Calculated properties

[r²SCAN] Sr2Au4InGe3 (P-4m2): states at Fermi level with spin-orbit coupling = 0.37 per eV per atom
[r2SCAN+rVV10 with HSE06 band edges] Ag₂HgI₄ (silver tetraiodomercurate(II)) (P4̄2m, tetragonal), vacant Hg site (remark: further charges may be stable): unpaired electrons (charge 0) = 0.00, unpaired electrons (charge -1) = 1, unpaired electrons (charge -2) = 0.00
[r²SCAN] magnesium vanadium oxide (Mg₄V₂O₉) (P3̄c1, trigonal), temperature: 600 K: lattice thermal conductivity = 2.8 W/(m K), isotopically pure lattice thermal conductivity = 2.8 W/(m K), lattice thermal conductivity in 100 nm grains = 2.6 W/(m K), lattice thermal diffusivity = 0.73 mm²/s, isochoric heat capacity = 3.82 MJ/(m³ K), heat capacity weighted anharmonic linewidth percent of frequency = 6.7
[r²SCAN] Ni9InGa2 (P4/mmm): nearest neighbours (Ni–Ga) = 2.48 Å, nearest neighbours (Ni–Ni) = 2.49 Å, nearest neighbours (Ni–In) = 2.55 Å